First-principles data

compound	symmetry	theory	result
Pt3Ba	R-3m	DFT-r2SCAN	unit cell volume (hexagonal axes, Z = 3) 295.4 Å³
Hf4SnO9	C2	optB86b-vdW	unit cell volume 442.1 Å³; number of atoms in the cell 28
RaPtBr6	R-3m	optB86b-vdW	unit cell volume (hexagonal axes, 24 atoms) 736.4 Å³
chalcopyrite cadmium tin arsenide	I-42d	vdW-DF-cx	unit cell volume 449.9 Å³; number of atoms in the cell 16
Cu2Ir7La3	R-3m	DFT-r2SCAN	unit cell volume (hexagonal axes, 36 atoms) 644.4 Å³
YNb6Sn6	P6/mmm	PET-OMAD-S (machine-learned potential)	unit cell volume (Z = 1) 270.4 Å³
Re3Al	Fm-3m	MS2	unit cell volume (Z = 4) 228.0 Å³; volume per atom 14.25 Å³
CdNaAsO4	I-4	DFT-r2SCAN	unit cell volume 231.4 Å³; number of atoms in the cell 14
ScBiTe3	R3m	r2SCAN+rVV10	unit cell volume (hexagonal axes) 486.0 Å³; number of formula units Z 3; volume per atom 32.40 Å³
Sn3SSeTe	Imm2	PET-OMAD-S (machine-learned potential)	unit cell volume (12 atoms) 323.7 Å³
CuCrTa2	P4/mmm	OFR2	unit cell volume 58.29 Å³; number of formula units Z 1
AlB2-type titanium diboride	-	DFT-PBEsol	unit cell volume 25.11 Å³; number of formula units Z 1; volume per atom 8.371 Å³